DFT-r2SCAN gives Nb6GaGe in Pm-3 a logarithmic average phonon frequency ω_log in r2SCAN of 12.7 meV, a clean-limit London penetration depth (r2SCAN) of 93 nm, a clean-limit coherence length (r2SCAN) of 3 nm, a Fermi-surface variation of the superconducting energy gap Δ calculated with r2SCAN of 34 % and a twice the first moment of the Eliashberg function α²F(ω) in r2SCAN of 591 meV².